Computed values

Q: What does r²SCAN give for intermetallic Sr2Pd2Ga3 in C2/m?
A: The bulk modulus is 65 GPa.

Q: What does r²SCAN+rVV10 give for Rb3Y2ScSe6 in C2/m?
A: The energy above hull is 6 meV/atom, the cohesive energy is 4.61 eV/atom and the density is 4.52 g/cm³.

Task: estimate the r²SCAN result for BaMo2O5(SeO3)2 in Cmc21.
Answer: electron Frohlich coupling 5.85, hole Frohlich coupling 7.70 and mean longitudinal polar phonon 54 meV

Task: estimate the r²SCAN result for LiCaLuF6 in P3.
Answer: mean electron mass 0.58 electron masses

Task: estimate the r²SCAN+D3(BJ) result for C20H20F6O4PS12 in P-1 (at 6 GPa).
Answer: density of states within about 0.4 eV of the Fermi level 0.053 states/eV per atom

Task: estimate the r²SCAN result for intermetallic Zr2AuZn3 in Fmmm.
Answer: nearest neighbours (Zn–Zn) 2.49 Å, nearest neighbours (Au–Zn) 2.60 Å, nearest neighbours (Zr–Zn) 2.95 Å and nearest neighbours (Zr–Au) 2.97 Å

Task: estimate the HSE06 + spin-orbit coupling result for holes in the valence band of Cd2Zn2Te3Se in C2.
Answer: highest power factor over relaxation time (300 K) 5.6 ×10¹⁰ W/(m K² s), highest power factor over relaxation time (600 K) 17 ×10¹⁰ W/(m K² s) and highest power factor over relaxation time (900 K) 31 ×10¹⁰ W/(m K² s)

Q: What does r²SCAN+rVV10 give for 1T-silicon ditelluride in P-3m1?
A: The states at the Fermi level is 0.49 per eV per atom.

Q: What does r²SCAN give for La3Ge4Si2 in C2/m (remark: elastically unstable)?
A: The density is 6.04 g/cm³.

Q: What does r²SCAN give for Ti4Sn2BN in P-3m1?
A: The field gradient Vzz (Sn) is -29.8 ×10²¹ V/m², the field gradient's asymmetry (Sn) is 0.00, the field gradient Vzz (B) is 0.09 ×10²¹ V/m², the field gradient's asymmetry (B) is 0.00, the quadrupole coupling size (B) is 0.088 MHz and the highest NQR line (B) is 0.044 MHz.

Q: What does r²SCAN give for potassium lithium neptunium fluoride (KLiNpF6) in P-31c?
A: The energy of formation is -3.58 eV per atom.

Q: What does r²SCAN give for intermetallic VRhPt in Cmcm?
A: The states at the Fermi level is 0.76 per eV per atom.